Mo3TaCs8O16 in P-1, #2
functional: r²SCAN+U
unit cell volume (56 atoms): 1319 Å³

LiAgIn2S4 in I-4
functional: DFT-LDA
unit cell volume (Z = 2): 356.6 Å³

NbHf4C2N3 in Cm, #8
functional: r²SCAN+D3(BJ)
unit cell volume: 233.3 Å³
number of atoms in the cell: 20

MgAg3Sn in P21/m
functional: r2SCAN meta-GGA
unit cell volume: 188.3 Å³
number of formula units Z: 2

GaCrNb3N in P2_13, #198
functional: r2SCAN meta-GGA
unit cell volume (Z = 4): 346.1 Å³

AgNb2 in I4/mmm, #139
functional: LAK
unit cell volume (Z = 2): 115.0 Å³

CdSe in P4_2/mnm, #136
functional: MACE-MPA-0 (machine-learned potential)
unit cell volume (Z = 4): 253.1 Å³

ScHfTe4 in P2/m
functional: r²SCAN+D3(BJ)
unit cell volume (Z = 1): 181.8 Å³
volume per atom: 30.29 Å³

Ba2SmInTe5 in Cmc21
functional: HSEsol
unit cell volume (Z = 4): 1285 Å³

Cd3Ca in Pm-3m, #221
functional: HSE06 hybrid DFT
unit cell volume (Z = 1): 101.8 Å³

Ba3Ho2P4S16 in Pbcn
functional: r²SCANh
unit cell volume: 2520 Å³
number of formula units Z: 4
volume per atom: 25.20 Å³

MoO3 in Pm-3m, #221
functional: r2SCAN meta-GGA
unit cell volume: 54.43 Å³
number of atoms in the cell: 4

ZrCuRbSe3 in P2_1/m, #11
functional: r²SCAN+rVV10
unit cell volume: 310.6 Å³
number of formula units Z: 2

Na2K2SeTe in P4mm, #99
functional: PET-OMat-S (machine-learned potential)
unit cell volume (6 atoms): 196.9 Å³
volume per atom: 32.81 Å³

In2ZnLu6 in P-62m, #189
functional: r2SCAN meta-GGA
unit cell volume (Z = 1): 233.6 Å³

ZnCuCaP2 in P2/m, #10
functional: r²SCAN+rVV10
unit cell volume (10 atoms): 179.0 Å³